[DFT-r2SCAN] orthorhombic Nb3Ru5 [Cmmm]: σ_abs/V for a small spherical nanoparticle in water at λ = 400–700 nm = 6.5 μm²/μm³, σ_abs/V for a small spherical nanoparticle in water at λ = 700–1350 nm = 3.2 μm²/μm³
[DFT-r2SCAN] tetragonal MgCuSi2As4 [I-4]: σ_abs/V for a small spherical nanoparticle in water at λ = 400–700 nm = 5.4 μm²/μm³, σ_abs/V for a small spherical nanoparticle in water at λ = 700–1350 nm = 8.9 μm²/μm³
[DFT-r2SCAN] monoclinic CoNiAs4 [P2/m]: σ_abs/V for a small spherical nanoparticle in water at λ = 400–700 nm = 8.3 μm²/μm³, σ_abs/V for a small spherical nanoparticle in water at λ = 700–1350 nm = 3.3 μm²/μm³
[DFT-r2SCAN] hexagonal scandium monotelluride [P63/mmc]: σ_abs/V for a small spherical nanoparticle in water at λ = 400–700 nm = 23 μm²/μm³, σ_abs/V for a small spherical nanoparticle in water at λ = 700–1350 nm = 12 μm²/μm³